Calculated properties

| Compound | Space group | Functional | Remark | Result |
|---|---|---|---|---|
| orthorhombic CaIrZnAl | Amm2, #38 | DFT (r2SCAN) | - | formation energy relative to the convex hull 87 meV per atom; cohesive energy (E_coh) 4.14 eV/atom; DOS(EF) 0.38 per eV per atom; Sommerfeld constant without mass enhancement 3.60 mJ/(mol K²); density 6.87 g/cm³; formation enthalpy with spin-orbit coupling -0.561 eV/atom |
| tetragonal IrRh2Ga3 | P4/mmm, #123 | PBEsol+DMFT | - | Sommerfeld constant 5.226 mJ/(mol K²) |
| amorphous (Y2O3)0.242(HfO2)0.385(ZrO2)0.373 | - | r2SCAN+rVV10 | a learned potential made the glass | vibrational entropy at 300 K 2.47 k_B per atom; zero-point vibrational energy (ZPVE) 64.2 meV per atom |
| tetragonal Sc5Co4Ir | P4/mmm, #123 | DFT (r2SCAN) | - | formation energy relative to the convex hull 15 meV per atom; cohesive energy (E_coh) 5.08 eV/atom; DOS(EF) 0.25 per eV per atom; Sommerfeld constant without mass enhancement 5.9 mJ/(mol K²); density 6.91 g/cm³; formation enthalpy with spin-orbit coupling -0.464 eV/atom |
| tetragonal HfTi2GaB | P4/mmm, #123 | PBEsol+DMFT | - | Sommerfeld constant 8.730 mJ/(mol K²) |
| monoclinic Tl7SbH12 | Pm, #6 | DFT (r2SCAN) | - | formation energy relative to the convex hull 59 meV per atom; cohesive energy (E_coh) 2.21 eV/atom; DOS(EF) 0.18 per eV per atom; Sommerfeld constant without mass enhancement 8.4 mJ/(mol K²); density 5.72 g/cm³; formation enthalpy with spin-orbit coupling 0.053 eV/atom |
| LaCo2Ga2 | P4/nmm | DFT (r2SCAN) | - | formation energy relative to the convex hull 199 meV per atom; cohesive energy (E_coh) 4.10 eV/atom; DOS(EF) 0.59 per eV per atom; Sommerfeld constant without mass enhancement 6.95 mJ/(mol K²); density 7.35 g/cm³ |
| Na3AuS2 | R-3c | DFT (r2SCAN) | - | vibrational entropy at 50 K 27.0 J/(mol K); vibrational entropy at 100 K 77.4 J/(mol K); vibrational entropy at 200 K 158.4 J/(mol K); vibrational entropy at 298 K 212.4 J/(mol K); vibrational entropy at 600 K 313.8 J/(mol K); vibrational entropy at 1000 K 389.4 J/(mol K) |
| monoclinic ordered W0.5Mo0.5Ni | Pm, #6 | DFT (r2SCAN) | - | formation energy relative to the convex hull 79 meV per atom; cohesive energy (E_coh) 5.69 eV/atom; DOS(EF) 0.87 per eV per atom; Sommerfeld constant without mass enhancement 4.12 mJ/(mol K²); density 12.71 g/cm³; formation enthalpy with spin-orbit coupling 0.041 eV/atom |
| Zn4Ga4Sn | C2/m | DFT (r2SCAN) | - | formation energy relative to the convex hull 100 meV per atom; cohesive energy (E_coh) 2.18 eV/atom; DOS(EF) 0.31 per eV per atom; Sommerfeld constant without mass enhancement 6.66 mJ/(mol K²); density 6.87 g/cm³; formation enthalpy with spin-orbit coupling 0.101 eV/atom |
| monoclinic YbCuW2O8 | P2/c, #13 | DFT (r2SCAN) | - | formation energy relative to the convex hull 0.0 meV per atom; cohesive energy (E_coh) 6.10 eV/atom; DOS(EF) 0.54 per eV per atom; Sommerfeld constant without mass enhancement 15.4 mJ/(mol K²); density 8.36 g/cm³; formation enthalpy with spin-orbit coupling -2.385 eV/atom |
| hexagonal CaLa2Si6 | P6/mmm, #191 | DFT (r2SCAN) | - | formation energy relative to the convex hull 51 meV per atom; cohesive energy (E_coh) 4.78 eV/atom; DOS(EF) 0.59 per eV per atom; Sommerfeld constant without mass enhancement 12.42 mJ/(mol K²); density 4.21 g/cm³ |